FeRuO4 [P2_1/c] | r2SCAN+U and HSE06 | total (electronic + ionic) dielectric constant: 41
CsRb2TcCl8 [P2/m] | r2SCAN+rVV10 | theoretical bandgap energy: 0.8 eV
Ag2SnSb [R-3m] | PBEsol (remark: without LO-TO splitting) | top zone-centre optical mode: 125 cm-1
GaNbO4 [C2/m], interstitial Ga | r2SCAN with HSE06 band edges (remark: further charges may be stable) | (3+/1+) CTL above the VBM: 2.84 eV | (3+/1+) CTL below the CBM: 2.28 eV | (1+/1-) CTL above the VBM: 4.44 eV | (1+/1-) CTL below the CBM: 0.68 eV
KVP2S7 [C2] | r2SCAN shifted to the HSE06 gap | theoretical offset of the absorption onset above the band gap: 0.03 eV | threshold energy for direct absorption of 10 per micrometer: 3.53 eV | direct optical absorption coefficient α at λ = 589 nm: 0.00 per μm | ideal solar conversion efficiency of a 0.5 micron thick PV cell without phonon-assisted absorption: 7.2 %
Ti3S5Se [Cm] | optB88-vdW (remark: doubtful: it includes the strain energy of another functional's geometry) | formation energy: -1.6 eV atom⁻¹
PdAg5Au6 [C2/m] | r2SCAN | Pd 4d PDOS at EF (states/eV/Pd atom): 0.25 | Ag 4d PDOS at EF (states/eV/Ag atom): 0.038 | Au 5d PDOS at EF (states/eV/Au atom): 0.087
MgGaAlSeS2Te [P1], +1.6% (001) biaxial strain, out-of-plane dimension fixed | r2SCAN | avg. NN distance rNN: 2.381 Å | shortest S nearest-neighbour distance: 2.274 Å | longest center-to-vertex distance in the S coordination polyhedron: 2.515 Å
Ag2NiRhF8 [P2/m] | r2SCAN+U | saturation magnetisation μ_0M_s: 0.070 T | spin polarization P at the Fermi energy: 99 %
calcium metasilicate [P2_1/c] | r2SCAN | theoretical bandgap energy: 5.7 eV
monoclinic calcium carbide-III | HSE06 | theoretical Eg (direct): 4.11 eV
TaNi2Si3 [P-4m2] | PBEsol | incompressibility: 167 GPa
Nb14MoAl [P4/mmm] | r2SCAN | real part of the dielectric constant at a wavelength of 633 nm: -11 | imaginary part of the relative permittivity at 633 nm: 21
BaRuTeO6 [P312] | r2SCAN | per-atom electron population of the occupied Ba(5p) states: 5.9 | VBM-referenced center of mass of the occupied Ba 5p partial DOS: -11.99 eV | per-atom electron population of the occupied Ru(4d) states: 5.8 | VBM-referenced center of mass of the occupied Ru 4d partial DOS: -3.74 eV | per-atom electron population of the occupied Te(5s) states: 0.8 | VBM-referenced center of mass of the occupied Te 5s partial DOS: -10.65 eV
Ba3Pd2Ge4 [C2/m] | r2SCAN | distance between the nearest palladium and germanium atoms: 2.48 Å | distance between the nearest barium and germanium atoms: 3.43 Å | distance between the nearest barium and palladium atoms: 3.48 Å
(101) Ti2V2GeSi surface [P4mm], top layer half a plane of Ti, then V | r2SCAN | work function: 3.4 eV
Ca3Rh2Ga4 [C2/m] | r2SCAN | imaginary part of the interband dielectric function at 0.5 eV: 82 | imaginary part of the interband dielectric function at 0.75 eV: 50 | imaginary part of the interband dielectric function at 1 eV: 31 | imaginary part of the interband dielectric function at 1.25 eV: 21 | imaginary part of the interband dielectric function at 1.5 eV: 14 | imaginary part of the interband dielectric function at 2 eV: 13
Ca2Ir2Ga [Immm] | r2SCAN | stiffness coefficient c44: 24.9 GPa | stiffness coefficient c55: 42.5 GPa | stiffness coefficient c66: 58.9 GPa
La8In [I4/mmm] | r2SCAN | density: 6.34 g cm⁻³ | N(EF): 1.32 per eV per atom
Ti12TaSn3 [Pmmm] | r2SCAN (remark: metallic, and in good metals electrons carry most of the heat) | bulk-to-shear modulus ratio: 2.13 | vl: 5.42 km s⁻¹ | transverse sound velocity: 2.91 km s⁻¹ | Debye-averaged speed of sound: 3.25 km s⁻¹ | ΘD: 370 K | lower limit of lattice thermal conductivity: 0.91 W m⁻¹ K⁻¹
K2SrZn2O4 [C2/m] | HSE06 | theoretical bandgap energy: 3.5 eV
Ba3SiN3 [R-3] | MACE-MPA-0+D3(BJ) (machine-learned potential) (remark: without LO-TO splitting) | top zone-centre optical mode: 747 cm-1
Ag3AsSe4 [P-43m] | r2SCAN | G_VRH: 10.47 GPa | polycrystalline Young's modulus (Hill): 29.41 GPa | second-order elastic constant C11: 58.98 GPa | second-order elastic constant C12: 47.61 GPa | second-order elastic constant C44: 15.74 GPa | VRH Poisson's ratio: 0.405
MgSc2O4 [Fd-3m], p-type conduction | HSE06+SOC | Seebeck coefficient at 600 K and a carrier concentration of 1e+18 cm⁻³: 828 μV/K | Seebeck coefficient at 600 K and a carrier concentration of 1e+19 cm⁻³: 629 μV/K | Seebeck coefficient at 600 K and a carrier concentration of 1e+20 cm⁻³: 432 μV/K | Seebeck coefficient at 600 K and a carrier concentration of 1e+21 cm⁻³: 239 μV/K